First-principles data

Formula; Space group; Method; Binding energy of the lowest direct exciton [eV]; Refractive index at 589 nm with excitons
PNO; P-4; HSE06+BSE; 0.700; 1.855